Computed values

According to r2SCAN meta-GGA, half-Heusler PtScSb has a total magnetic moment per atom of 0.00 μ_B/atom.
According to r2SCAN meta-GGA, cubic RuSrO₃ has a total magnetic moment per atom of 0.42 μ_B/atom. Experiment gives RuSrO3 (orthorhombic perovskite, Pnma) a saturation moment per atom of 0.28 μB.
According to r2SCAN meta-GGA, NpFeKN₃ (P-1, triclinic) has a total magnetic moment per atom of 0.00 μ_B/atom.
According to r2SCAN meta-GGA, Cu3Au-type MnNi₃ has a total magnetic moment per atom of 1.37 μ_B/atom. In the lab, it shows a saturation moment per atom of 1.02 μB (atomically ordered).
According to r²SCAN+rVV10, VAuSe₃ (P-1, triclinic) (remark: the magnetic order is undecided) has a total magnetic moment per atom of 0.21 μ_B/atom.
At the HSE06 hybrid DFT level, AlGaIr₄Mn₂ (P4/mmm, tetragonal) shows a total magnetic moment per atom of 1.07 μ_B/atom.
At the r2SCAN meta-GGA level, GaFe₂C (P-6m2, hexagonal) (under biaxial strain of -3% in the (10-10) plane) shows a total magnetic moment per atom of 0.00 μ_B/atom.
At the r2SCAN meta-GGA level, Al₃Fe₄Mo (P4/mmm, tetragonal) shows a total magnetic moment per atom of 0.00 μ_B/atom.